* P21/c Pd7Se2(001) on P4/nmm LaCuOSe(101): r²SCAN+rVV10 (remark: this method failed a lab check: work of separation) work of separation per unit area 1.21 J m-2
* Al (111) on top of Mg-ended KMgF₃ (001): r²SCAN+rVV10 (remark: this method failed a lab check: a work of adhesion's change between two substrates) interface separation energy 0.36 J m-2, metal–substrate work of adhesion W_a (not exceeding 2σ_metal) 0.36 J m-2, contact angle θ 130 deg